AuTl2AsBr6 [P1] | r²SCAN+rVV10 | cell volume (10 atoms): 309.0 Å³ | volume per atom: 30.90 Å³